Calculated properties

r2SCAN+rVV10 run on CsTl2AgBr4 in Cmcm finished: field gradient Vzz (Ag) = -0.55 ×10²¹ V/m², field gradient's asymmetry (Ag) = 0.72
DFT-r2SCAN run on MgCo2Al in P4/mmm finished: field gradient Vzz (Mg) = -0.10 ×10²¹ V/m², field gradient's asymmetry (Mg) = 0.00, quadrupole coupling size (Mg) = 0.458 MHz, highest NQR line (Mg) = 0.137 MHz, field gradient Vzz (Co) = -2.37 ×10²¹ V/m², field gradient's asymmetry (Co) = 0.00
DFT-r2SCAN run on La5InSn2 in I4/mcm finished: field gradient Vzz (In) = 14.3 ×10²¹ V/m², field gradient's asymmetry (In) = 0.00, quadrupole coupling size (In) = 267 MHz, highest NQR line (In) = 44.4 MHz
DFT-r2SCAN run on TlSr2IO6 in R3 finished: field gradient Vzz (Tl) = 5.63 ×10²¹ V/m², field gradient's asymmetry (Tl) = 0.00, field gradient Vzz (I) = 0.85 ×10²¹ V/m², field gradient's asymmetry (I) = 0.00, quadrupole coupling size (I) = 14.1 MHz, highest NQR line (I) = 4.24 MHz
DFT-r2SCAN run on Ca5Mg4In in P4/mmm finished: field gradient Vzz (In) = -4.52 ×10²¹ V/m², field gradient's asymmetry (In) = 0.00, quadrupole coupling size (In) = 84.3 MHz, highest NQR line (In) = 14.1 MHz
DFT-r2SCAN run on BaSrCu2Ge2 in P-3m1 finished: field gradient Vzz (Ba) = -12.8 ×10²¹ V/m², field gradient's asymmetry (Ba) = 0.00, quadrupole coupling size (Ba) = 72.9 MHz, highest NQR line (Ba) = 36.4 MHz, field gradient Vzz (Sr) = -3.46 ×10²¹ V/m², field gradient's asymmetry (Sr) = 0.00
r2SCAN+U run on BeFeGe2O6 in C2/c finished: field gradient Vzz (Ge) = -5.71 ×10²¹ V/m², field gradient's asymmetry (Ge) = 0.50, quadrupole coupling size (Ge) = 27.1 MHz, highest NQR line (Ge) = 4.42 MHz
DFT-r2SCAN run on K2Ga2As2O in C2/m finished: field gradient Vzz (O) = 10.9 ×10²¹ V/m², field gradient's asymmetry (O) = 0.10, quadrupole coupling size (O) = 6.73 MHz, highest NQR line (O) = 2.02 MHz
DFT-r2SCAN run on CsRbPbF6 in P312 finished: field gradient Vzz (Cs) = 1.85 ×10²¹ V/m², field gradient's asymmetry (Cs) = 0.00, quadrupole coupling size (Cs) = 0.153 MHz, highest NQR line (Cs) = 0.033 MHz, field gradient Vzz (Rb) = 5.46 ×10²¹ V/m², field gradient's asymmetry (Rb) = 0.00
DFT-r2SCAN run on La3Ir2In4 in P-6 finished: field gradient Vzz (La) = 3.69 ×10²¹ V/m², quadrupole coupling size (La) = 18.4 MHz, highest NQR line (La) = 3.89 MHz
DFT-r2SCAN run on Y2NiSn in P21/m finished: field gradient Vzz (Ni) = 5.72 ×10²¹ V/m², field gradient's asymmetry (Ni) = 0.14, quadrupole coupling size (Ni) = 22.4 MHz, highest NQR line (Ni) = 11.2 MHz, field gradient Vzz (Sn) = -5.83 ×10²¹ V/m², field gradient's asymmetry (Sn) = 0.29
DFT-r2SCAN run on MgRh2In in P4/mmm finished: field gradient Vzz (Mg) = -0.28 ×10²¹ V/m², field gradient's asymmetry (Mg) = 0.00, quadrupole coupling size (Mg) = 1.32 MHz, highest NQR line (Mg) = 0.397 MHz, field gradient Vzz (Rh) = -1.04 ×10²¹ V/m², field gradient's asymmetry (Rh) = 0.18
r2SCAN+rVV10 run on C11H8Cl3HgN3O in P-1 finished: field gradient Vzz (O) = -15.4 ×10²¹ V/m², quadrupole coupling size (O) = 9.51 MHz, highest NQR line (O) = 2.84 MHz
DFT-r2SCAN run on Mg2IrAg in P4/mmm finished: field gradient Vzz (Mg) = 0.50 ×10²¹ V/m², field gradient's asymmetry (Mg) = 0.00, quadrupole coupling size (Mg) = 2.39 MHz, highest NQR line (Mg) = 0.718 MHz, field gradient Vzz (Ag) = -3.80 ×10²¹ V/m², field gradient's asymmetry (Ag) = 0.00
DFT-r2SCAN run on Cu6AlSn in Pmm2 finished: field gradient Vzz (Al) = 0.40 ×10²¹ V/m², field gradient's asymmetry (Al) = 0.69, quadrupole coupling size (Al) = 1.43 MHz, highest NQR line (Al) = 0.399 MHz, field gradient Vzz (Sn) = -1.71 ×10²¹ V/m², field gradient's asymmetry (Sn) = 0.63
DFT-r2SCAN run on LaCu9Sn4 in I4/mcm finished: field gradient Vzz (La) = -1.75 ×10²¹ V/m², field gradient's asymmetry (La) = 0.00, quadrupole coupling size (La) = 8.74 MHz, highest NQR line (La) = 1.87 MHz, field gradient Vzz (Sn) = 11.5 ×10²¹ V/m², field gradient's asymmetry (Sn) = 0.30
DFT-r2SCAN run on La8CoIn2 in C2/m finished: field gradient Vzz (Co) = 9.88 ×10²¹ V/m², field gradient's asymmetry (Co) = 0.36, quadrupole coupling size (Co) = 100 MHz, highest NQR line (Co) = 21.2 MHz, field gradient Vzz (In) = 5.33 ×10²¹ V/m², field gradient's asymmetry (In) = 0.90
DFT-r2SCAN run on SrAu5In in I-4m2 finished: field gradient Vzz (Sr) = -1.16 ×10²¹ V/m², field gradient's asymmetry (Sr) = 0.00, quadrupole coupling size (Sr) = 8.53 MHz, highest NQR line (Sr) = 1.42 MHz, field gradient Vzz (In) = -6.79 ×10²¹ V/m², field gradient's asymmetry (In) = 0.00
DFT-r2SCAN run on Sc2SeS2 in Immm finished: field gradient Vzz (Sc) = -0.38 ×10²¹ V/m², field gradient's asymmetry (Sc) = 0.60, quadrupole coupling size (Sc) = 2.00 MHz, highest NQR line (Sc) = 0.412 MHz, field gradient Vzz (Se) = -6.83 ×10²¹ V/m², field gradient's asymmetry (Se) = 0.42
DFT-r2SCAN run on CaSc4Au5 in P4/mmm finished: field gradient Vzz (Ca) = -2.03 ×10²¹ V/m², field gradient's asymmetry (Ca) = 0.00, quadrupole coupling size (Ca) = 2.00 MHz, highest NQR line (Ca) = 0.429 MHz
r2SCAN+U+rVV10 run on Cs2VI5 in Fmm2 finished: field gradient Vzz (Cs) = 2.73 ×10²¹ V/m², field gradient's asymmetry (Cs) = 0.41, quadrupole coupling size (Cs) = 0.226 MHz, highest NQR line (Cs) = 0.048 MHz, field gradient Vzz (V) = -10.2 ×10²¹ V/m², field gradient's asymmetry (V) = 0.66
DFT-r2SCAN run on SrIrGa4 in Cmcm finished: field gradient Vzz (Sr) = 3.96 ×10²¹ V/m², field gradient's asymmetry (Sr) = 0.01, quadrupole coupling size (Sr) = 29.2 MHz, highest NQR line (Sr) = 4.87 MHz
DFT-r2SCAN run on Y2Al3Ge2 in C2/m finished: field gradient Vzz (Y) = -2.27 ×10²¹ V/m², field gradient's asymmetry (Y) = 0.62, field gradient Vzz (Ge) = 7.69 ×10²¹ V/m², field gradient's asymmetry (Ge) = 0.43, quadrupole coupling size (Ge) = 36.5 MHz, highest NQR line (Ge) = 5.99 MHz
DFT-r2SCAN run on α-nickel sulphide finished: field gradient Vzz (Ni) = 0.31 ×10²¹ V/m², field gradient's asymmetry (Ni) = 0.00, quadrupole coupling size (Ni) = 1.20 MHz, highest NQR line (Ni) = 0.599 MHz, field gradient Vzz (S) = -3.01 ×10²¹ V/m², field gradient's asymmetry (S) = 0.00
r2SCAN+rVV10 run on RbAuSe2 in P4/mbm finished: field gradient Vzz (Rb) = 2.45 ×10²¹ V/m², field gradient's asymmetry (Rb) = 0.00, quadrupole coupling size (Rb) = 7.92 MHz, highest NQR line (Rb) = 3.96 MHz, field gradient Vzz (Se) = -38.8 ×10²¹ V/m², field gradient's asymmetry (Se) = 0.08
DFT-r2SCAN run on ordered EuGe0.75Si0.25 in Pmm2 finished: field gradient Vzz (Si) = -3.77 ×10²¹ V/m², field gradient's asymmetry (Si) = 0.83
r2SCAN+rVV10 run on Tl3InSn3S8 in R-3m finished: field gradient Vzz (Sn) = 3.13 ×10²¹ V/m², field gradient's asymmetry (Sn) = 0.35
r2SCAN+rVV10 run on Y2SnSe4 in Fd-3m finished: field gradient Vzz (Y) = -2.37 ×10²¹ V/m², field gradient's asymmetry (Y) = 0.00, field gradient Vzz (Sn) = 0.00 ×10²¹ V/m², field gradient Vzz (Se) = 10.3 ×10²¹ V/m², field gradient's asymmetry (Se) = 0.00
DFT-r2SCAN run on La3Sc2Ag3 in Immm finished: field gradient Vzz (Sc) = -1.07 ×10²¹ V/m², field gradient's asymmetry (Sc) = 0.15, quadrupole coupling size (Sc) = 5.67 MHz, highest NQR line (Sc) = 1.21 MHz
DFT-r2SCAN run on ordered Mg0.5Cd0.5O in Pmmn finished: field gradient Vzz (Mg) = 1.19 ×10²¹ V/m², field gradient's asymmetry (Mg) = 0.59, quadrupole coupling size (Mg) = 5.73 MHz, highest NQR line (Mg) = 1.62 MHz, field gradient Vzz (Cd) = 5.22 ×10²¹ V/m², field gradient's asymmetry (Cd) = 0.87
DFT-r2SCAN run on Y3ScRh8 in R3m finished: field gradient Vzz (Sc) = -0.27 ×10²¹ V/m², field gradient's asymmetry (Sc) = 0.00, quadrupole coupling size (Sc) = 1.45 MHz, highest NQR line (Sc) = 0.311 MHz
r2SCAN+rVV10 run on Cs4BaSn3Se9 in R3 finished: field gradient Vzz (Ba) = -2.12 ×10²¹ V/m², field gradient's asymmetry (Ba) = 0.00, quadrupole coupling size (Ba) = 12.1 MHz, highest NQR line (Ba) = 6.04 MHz, field gradient Vzz (Sn) = 9.74 ×10²¹ V/m², field gradient's asymmetry (Sn) = 0.82